Computed values

Ni3PdAg (space group C2/c) by r2SCAN+rVV10 → density of states within about 0.2 eV of the Fermi level 0.812 states/eV per atom, spin polarisation near the Fermi level -64.67 %, largest spin moment on one atom 0.825 μB
Pd2AgSb (space group P4/mmm) by BLYP → density of states within about 0.2 eV of the Fermi level 0.402 states/eV per atom, mean Fermi velocity 6.623 10⁵ m/s
Sc3SeS2 (space group Immm), (100) surface plane, 7.4 Å film by MGGAC → density of states within about 0.2 eV of the Fermi level 0.581 states/eV per atom
VMnIrNi (space group Pmmm), +1% uniaxial strain along [100] by DFT-PBEsol (remark: doubtful) → density of states within about 0.2 eV of the Fermi level 0.793 states/eV per atom, mean Fermi velocity 3.261 10⁵ m/s, spin polarisation near the Fermi level 3.58 %, largest spin moment on one atom 1.924 μB, energy relative to the unstrained cell 0.918 meV/atom, uniaxial stress, positive in tension 2.302 GPa
Sr4Au3Sb (space group I4/mmm) by rev-vdW-DF2 → density of states within about 0.2 eV of the Fermi level 0.557 states/eV per atom
TiVS4 (space group P2/m) by BEEF-vdW (remark: doubtful: it relaxed to a cell whose proportions differ from the given one's by over 8%) → density of states within about 0.2 eV of the Fermi level 0.461 states/eV per atom, spin polarisation near the Fermi level 77.72 %, largest spin moment on one atom 1.006 μB
Au4AgSn3 (space group Pmm2), -1% uniaxial strain along [001] by DFT-HSE06 → density of states within about 0.2 eV of the Fermi level 0.341 states/eV per atom, energy relative to the unstrained cell 0.348 meV/atom, uniaxial stress, positive in tension -0.507 GPa
TaMnNi5Rh (space group Pmmm) by SCAN → density of states within about 0.2 eV of the Fermi level 0.643 states/eV per atom, spin polarisation near the Fermi level -35.42 %, largest spin moment on one atom 3.793 μB
PrVOSe2 (space group C2/m), -1.5% biaxial strain in the (001) plane by optPBE-vdW → density of states within about 0.2 eV of the Fermi level 1.422 states/eV per atom, spin polarisation near the Fermi level 97.36 %, largest spin moment on one atom 1.924 μB
V2AlC MAX phase (space group P63/mmc), -1.5% biaxial strain in the (10-10) plane by DFT-PBEsol → density of states within about 0.2 eV of the Fermi level 0.536 states/eV per atom, energy relative to the unstrained cell 6.895 meV/atom, mean in-plane stress, positive in tension -6.397 GPa
TiCu2Al (space group Fm-3m), (110) surface plane, 8.4 Å film by HISS → density of states within about 0.2 eV of the Fermi level 0.435 states/eV per atom
InLaPd2 (space group R-3m) by DFT (LDA) → density of states within about 0.2 eV of the Fermi level 0.543 states/eV per atom, mean Fermi velocity 5.704 10⁵ m/s
Y2C electride by DFT-r2SCAN → density of states within about 0.2 eV of the Fermi level 0.760 states/eV per atom, mean Fermi velocity 2.259 10⁵ m/s, shear modulus (Hill average) 31.14 GPa, Young's modulus (Hill average) 80.81 GPa, elastic constant C11 152.3 GPa, elastic constant C12 49.01 GPa
CaYCo2Si (space group Imm2), on the lattice of CaYCo2Ga by DFT-HSE06 → density of states within about 0.2 eV of the Fermi level 0.477 states/eV per atom
BaRhSi3 (space group I4mm) by AM05 → density of states within about 0.2 eV of the Fermi level 0.365 states/eV per atom
Ba2NiPtRu2Ge4 (space group P-4m2) by TM → density of states within about 0.2 eV of the Fermi level 0.339 states/eV per atom
MgLa2 (space group I4/mmm), at 1.5 GPa by BEEF-vdW → density of states within about 0.2 eV of the Fermi level 1.299 states/eV per atom, mean Fermi velocity 3.117 10⁵ m/s
Hf3TiRh2 (space group P4mm), -2.25% biaxial strain in the (001) plane, other dimensions held by DFT-HSE06 → density of states within about 0.2 eV of the Fermi level 0.354 states/eV per atom, energy relative to the unstrained cell 23.06 meV/atom, mean in-plane stress, positive in tension -9.678 GPa
ordered Ta0.5Nb0.5Zn (space group P4/mmm) by DFT-PBEsol → density of states within about 0.2 eV of the Fermi level 0.442 states/eV per atom, Drude plasma energy (mean over directions) 5.589 eV, Drude plasma energy (in the basal plane) 6.397 eV, Drude plasma energy (along c) 3.446 eV, resistivity times mean free path, ρλ (mean over directions) 10.83 10⁻¹⁶ Ω m², resistivity times mean free path, ρλ (in the basal plane) 8.498 10⁻¹⁶ Ω m²
Ti6As (space group P-31m) by MS0 → density of states within about 0.2 eV of the Fermi level 0.601 states/eV per atom
Pt2CuZn (space group P4/mmm) by DFT-HSE06 → density of states within about 0.2 eV of the Fermi level 0.259 states/eV per atom, mean Fermi velocity 10.03 10⁵ m/s, shear modulus (Hill average) 65.91 GPa, Young's modulus (Hill average) 177.4 GPa, elastic constant C11 265.5 GPa, elastic constant C12 160.8 GPa
SrAg2Zn (space group R3m) by DFT-PBEsol → density of states within about 0.2 eV of the Fermi level 0.424 states/eV per atom, mean Fermi velocity 7.654 10⁵ m/s, shear modulus (Hill average) 16.68 GPa, Young's modulus (Hill average) 44.63 GPa, elastic constant C11 94.65 GPa, elastic constant C12 49.92 GPa
PtNO2F6 (space group Cmmm) by BLYP+SOC (remark: doubtful: the run may have ended in a false, metastable or unconverged electronic or spin state) → density of states within about 0.2 eV of the Fermi level 0.552 states/eV per atom, largest spin moment on one atom 0.009 μB
SnVAsO6 (space group P312) by DFT-PBEsol (remark: not the ground state) → density of states within about 0.2 eV of the Fermi level 0.428 states/eV per atom, spin polarisation near the Fermi level 79.32 %, shear modulus (Hill average) 92.84 GPa, Young's modulus (Hill average) 232.4 GPa, elastic constant C11 329.5 GPa, elastic constant C12 135.4 GPa
WReS3Se (space group P3m1) by vdW-DF-cx → density of states within about 0.2 eV of the Fermi level 0.478 states/eV per atom
Ta2Se3 (space group P21/m) by r2SCAN+SOC → density of states within about 0.2 eV of the Fermi level 0.378 states/eV per atom
Ru2NiAl (space group Fm-3m), +1% biaxial strain in the (001) plane, other dimensions held by optPBE-vdW → density of states within about 0.2 eV of the Fermi level 1.223 states/eV per atom, mean Fermi velocity 2.559 10⁵ m/s, energy relative to the unstrained cell 3.483 meV/atom, mean in-plane stress, positive in tension 4.369 GPa
Hf3VC3N (space group Cm), on the lattice of Ti3VC3N by DFT-PBEsol → density of states within about 0.2 eV of the Fermi level 0.220 states/eV per atom
Ba2Hg (space group I4/mmm) by rev-vdW-DF2 → density of states within about 0.2 eV of the Fermi level 0.971 states/eV per atom, mean Fermi velocity 4.338 10⁵ m/s
TiMo3N4 (space group P-3m1) by N12 (remark: doubtful: the average over energy may be far from the value at the Fermi level itself, and can even change the other way) → density of states within about 0.2 eV of the Fermi level 0.427 states/eV per atom
BiTe (space group Fm-3m), -0.75% biaxial strain in the (001) plane by DFT-r2SCAN → density of states within about 0.2 eV of the Fermi level 0.763 states/eV per atom, mean Fermi velocity 12.16 10⁵ m/s, energy relative to the unstrained cell 1.605 meV/atom, mean in-plane stress, positive in tension -1.049 GPa
VFe2Pt3 (space group P4/mmm), (110) surface, 7.6 Å film by DFT-PBEsol (remark: doubtful) → density of states within about 0.2 eV of the Fermi level 1.043 states/eV per atom, spin polarisation near the Fermi level -25.99 %, largest spin moment on one atom 3.082 μB